Calculated properties

CO2 (P42/mnm) was studied in rVV10 (remark: doubtful), where its hole mass (harmonic mean over directions) equals 3.226 m_e. TiMnO₄ (#14) (biaxially strained by +1% in the (001) plane) was studied in PBEsol (remark: doubtful), where its hole mass (harmonic mean over directions) equals 1.844 m_e. FeC4O4 (Ibam) (+2% uniaxial strain along [100]) was studied in MS-PBEl, where its hole mass (harmonic mean over directions) equals 3.422 m_e. Within rVV10, Bi₄Sb₂S₃ (#164) is found to have a hole mass (harmonic mean over directions) of 0.212 m_e, a shear modulus (Hill average) of 23.83 GPa, a Young's modulus (Hill average) of 60.34 GPa, an elastic constant C11 of 89.64 GPa and an elastic constant C12 of 27.43 GPa.